Computed values

According to HISS, In6AlAsSb6 in No. 44 has a cell volume of 910.0 Å³ and a number of atoms in the cell of 28.

At the DFT (r2SCAN) level, BaNiSi3 in No. 63 shows a cell volume of 372.2 Å³ and a number of atoms in the cell of 20.

At the MACE-MPA-0 (machine-learned potential) level, LuAlO3 in Imma shows a volume of the unit cell of 201.4 Å³ and a number of formula units Z of 4.

At the r2SCAN+D3(BJ) level, Ba5O4 in I4/m shows a cell volume of 431.5 Å³ and a number of formula units Z of 2.

At the r2SCAN+D3 level, rutile MgF2 shows a unit cell volume of 64.44 Å³ and a number of formula units Z of 2.

According to DFT (r2SCAN), Ag3SeF in No. 14 has a volume of the unit cell of 384.2 Å³ and a number of formula units Z of 4.

According to r2SCANh, olivine-type Mg2SiS4 in Pnma has a unit cell volume of 558.0 Å³ and a number of formula units Z of 4.

According to r2SCAN+rVV10, Fr2SnAs2 in No. 72 has a unit cell volume (Z = 4) of 814.2 Å³.

At the r2SCAN+rVV10 level, Mg3NTe2 in No. 8 shows a volume of the conventional unit cell (24 atoms) of 592.3 Å³ and a volume per atom of 24.68 Å³.

According to DFT (r2SCAN), LuWN3 in No. 15 has a volume of the unit cell of 597.6 Å³ and a number of formula units Z of 8.

At the optB88-vdW level, ordered Rb0.8Na0.2H in No. 166 shows a volume of the unit cell (hexagonal axes) of 710.6 Å³ and a number of atoms in the cell of 30.

According to PET-OMat-S (machine-learned potential), Cu2MnSiS4 in No. 121 has a volume of the conventional unit cell (16 atoms) of 296.4 Å³ and a volume per atom of 18.53 Å³.